Simulation summary

Calculations on Si: the Si(001) surface with 1 Cl and 2 Ge added, structure 4edf49 with PBEsol yield an energy from the start of -1.49 eV.